First-principles data

rhombohedral MgCd4S5 in R3m, (11-20) face, outermost layer MgCd4S5, subsurface MgCd4S5, from the bulk band edges
functional: HSE
surface electron affinity: 4.17 eV

Co3(BO3)2 kotoite, (0 1 0) face, outermost layer O, subsurface half a layer of B, 2 O and 3 Co, from the bulk band edges
functional: r2SCAN+U
surface electron affinity: 4.87 eV

InSbSiTe4, two-dimensional crystal, on the lattice of InSbGeTe4
functional: DFT-LDA
remark: doubtful
electron affinity: 4.60 eV

monoclinic Sr2SiTe2S2 in P2_1/m, (0 0 1) face, outermost layer Sr, subsurface Te and 2 S, from the bulk band edges
functional: r2SCAN+rVV10
surface electron affinity: 2.27 eV

orthorhombic RuSbAs in Pmn2_1, (1 0 0) face, outermost layer RuSbAs, subsurface RuSbAs, from the bulk band edges
functional: HSE
surface electron affinity: 4.00 eV

tetragonal Ag2AlBO4 in I-4, (1 0 1) face, outermost layer Ag, subsurface O, from the bulk band edges
functional: r²SCAN
surface electron affinity: 3.94 eV

orthorhombic Ca2PtO4 in Pbam, (1 0 0) face, 11.4 Å film
functional: r2SCAN+rVV10
surface electron affinity: 3.76 eV

tetragonal ZnBeTe2 in I-42d, (1 0 1) face, outermost layer half a layer of Zn, subsurface Te, from the bulk band edges
functional: r2SCAN+rVV10
surface electron affinity: 3.08 eV

tetragonal ErBi2O4Cl in P4/mmm, (1 0 2) face, outermost layer O, subsurface O and Bi, from the bulk band edges
functional: r²SCAN
remark: 4f levels left out
surface electron affinity: 4.11 eV

cubic Mg3NF3 in Pm-3m, (1 0 0) face, outermost layer MgF2, subsurface Mg2NF, from the bulk band edges
functional: r²SCAN
surface electron affinity: 0.05 eV

CsNaZnS2, (001)-oriented slab, about 8 Å thick (on the ordered crystal's own axes), with O for the outermost S
functional: HSEsol
electron affinity: 1.31 eV

Ba2NdMoO6 in P-1, (100) surface, ending in half a plane of Nd over O, from the bulk band edges
functional: r2SCAN+U
remark: The ionisation energy lies outside the usual range, so it may be wrong; 4f levels left out
surface electron affinity: 0.54 eV

monoclinic KPO3NH3 in P2_1/c, (0 1 0) face, outermost layer 3 O, subsurface PH3, from the bulk band edges
functional: r²SCAN
surface electron affinity: 1.48 eV

trigonal LaIrCoO6 in P312, (11-20) face, 10.1 Å film
functional: HSE
remark: doubtful: this k-mesh is coarse for a metal
surface electron affinity: 6.06 eV

triclinic Cu2WO4 in P-1, (0 1 -1) face, outermost layer half a layer of Cu, subsurface O, from the bulk band edges
functional: r²SCAN
surface electron affinity: 4.27 eV

monoclinic Ti3V2O9 in C2/c, (1 1 -4) face, outermost layer 2 O (out of Ti2O9), subsurface Ti2O7 (out of Ti2O9) and Ti2V4, from the bulk band edges
functional: r2SCAN+U
surface electron affinity: 4.42 eV